In2Si2Te3S3 (Cm) by rVV10 => formation energy per atom -0.42 eV atom⁻¹
ordered Mg<sub>1.5</sub>Zn<sub>0.5</sub>Pd (P4/mmm, No. 123) by DFT (r2SCAN) (remark: metallic, and in good metals electrons carry most of the heat) => ratio of bulk to shear moduli (K/G) 2.37, speed of sound (longitudinal) 4.65 km s⁻¹, transverse elastic wave velocity v<sub>t</sub> 2.42 km s⁻¹, average speed of sound 2.70 km s⁻¹, θ<sub>D</sub> 318 K, minimum lattice thermal conductivity κ<sub>min</sub> 0.82 W/m-K
Ti<sub>3</sub>Ag (Pm-3n, No. 223) by DFT (r2SCAN) => DOS(E<sub>F</sub>) 1.05 per eV per atom
L12 Pt<sub>3</sub>Al, lead replacing aluminum (PbAl), 1 out of 8 by optB88-vdW => density of states within about 0.4 eV of the Fermi energy 0.604 states/eV per atom
gallium arsenide (GaAs), sulfur–sulfur defect pair (SAs–SAs) by hybrid DFT (HSE06) => total magnetic moment in charge state +2 0 μ_B
Li<sub>4</sub>AlRuO<sub>6</sub> (C2, No. 5) by DFT (r2SCAN) => hull distance 0.0 meV atom⁻¹, cohesive energy 4.97 eV atom⁻¹, ρ<sub>calc</sub> 4.09 g/cm^3
hafnium diselenide (HfSe<sub>2</sub>) (P-3m1, No. 164) by r²SCAN+rVV10 => lattice thermal conductivity along the a axis at room temperature from the Boltzmann transport equation with r2SCAN 11.35 W/m-K, phonon thermal conductivity along b at room temperature from r²SCAN Boltzmann transport calculations 11.35 W/m-K, c-axis lattice thermal conductivity at room temperature from the Boltzmann transport equation with r2SCAN 2.16 W/m-K, Λ at κ<sub>cum</sub>/κ<sub>L</sub> = 0.5 (r2SCAN phonon BTE, 300 K) 69.0 nm, Tr(κ<sub>L</sub>)/3 of the isotopically pure material at room temperature (BTE, r2SCAN functional) 8.37 W/m-K, r2SCAN BTE 4ph share of heat-carrying phonon scattering at room temperature 6.6 %
Cs<sub>2</sub>MnInCl<sub>6</sub> (R-3m, No. 166) by r²SCAN+U+rVV10 => splitting between the top valence band and the next same-spin band 0.54 eV
braunite (Mn<sub>7</sub>SiO<sub>12</sub>) by r²SCAN+U => maximum phonon wavenumber 960 1/cm, frequency of the uppermost LO branch as q → 0 960 1/cm, arithmetic mean of the phonon frequencies 388 1/cm, Debye temperature from the mean lattice vibrational frequency 745 K, largest gap in the vibrational density of states (VDOS) 202 1/cm, E<sub>ZPE</sub> 72.2 meV atom⁻¹
Na<sub>2</sub>MgUSe<sub>4</sub> (P2/m, No. 10) by r²SCAN+rVV10 => U magnetic moment 1.99 μ_B
NaCrTiS<sub>4</sub> (Cm, No. 8) by DFT (r2SCAN) => hull distance 0.0 meV atom⁻¹, cohesive energy 4.38 eV atom⁻¹, ρ<sub>calc</sub> 2.92 g/cm^3
SrSi<sub>2</sub>O<sub>5</sub> (Cmce, No. 64) by DFT (r2SCAN) => dominant Raman mode frequency 873 1/cm, integrated intensity of the strongest Raman line as a percentage of the total 14, Raman scattering efficiency S of the strongest mode 14 ×10⁻⁹ per cm per sr, sum of the scattering efficiencies of all Raman lines 97 ×10⁻⁹ per cm per sr, mean optical dielectric constant 3.19
Ca2Cu3P4 (Ibam) by DFT (r2SCAN) => EFG V<sub>zz</sub> (Ca) -0.22 ×10²¹ V/m², (V<sub>xx</sub> − V<sub>yy</sub>)/V<sub>zz</sub> at the Ca site 0.74, absolute value of the nuclear quadrupole coupling constant of calcium 0.215 MHz, highest Ca NQR frequency 0.043 MHz, EFG V<sub>zz</sub> (P) 8.13 ×10²¹ V/m², (V<sub>xx</sub> − V<sub>yy</sub>)/V<sub>zz</sub> at the P site 0.22
BeIn<sub>2</sub>SiN<sub>4</sub> (I-42m, No. 121) by PET-OMAD-S (machine-learned potential) => lowest zone-center optical phonon frequency (negative if imaginary) 152.7 1/cm, mean phonon thermal conductivity κ<sub>ph</sub> at a temperature of 300 K 26.41 W/m-K, κ<sub>L</sub> perpendicular to c at room temperature 26.00 W/m-K, c-axis lattice thermal conductivity at room temperature 27.22 W/m-K, direction-averaged lattice contribution to the thermal conductivity at room temperature with every element isotopically pure 26.55 W/m-K
HfCo4Sn (F-43m) by DFT (r2SCAN) => total magnetic moment per atom 1.00 Bohr magnetons per atom
TlCoUS<sub>3</sub> (Cmcm, No. 63) by DFT (r2SCAN) => u<sub>rms</sub>(Tl) along a at 298 K 0.161 Å, u<sub>rms</sub>(Tl) along b at 298 K 0.161 Å, root-mean-square displacement of thallium along the c axis at 298 K 0.301 Å, u<sub>rms</sub>(Co) along a at 298 K 0.096 Å, u<sub>rms</sub>(Co) along b at 298 K 0.122 Å, root-mean-square displacement of cobalt along the c axis at 298 K 0.105 Å